## strontium niobium oxide (SrNb8O14) (Pbam, orthorhombic)
r²SCAN results
shear modulus: 108 GPa
Young's modulus: 272 GPa
Poisson ratio: 0.26
density: 6.19 g/cm³
hydrostatic bulk modulus: 186 GPa
universal anisotropy index: 0.41